## Ba3SrNb2O9 (P-3m1), -4.5% biaxial strain parallel to (10-10)
SevenNet-0 (machine-learned potential) results
lowest ω_opt(Γ) (< 0 if imaginary): -107.4 cm^-1